monoclinic Fe2Ni2PdAs4 in Cm; r²SCAN+rVV10 (remark: the magnetic order is undecided); magnetic moment: 0.58 μB per atom
trigonal LiMgMoCl6 in P-31c; HSE06; computed band gap: 3.63 eV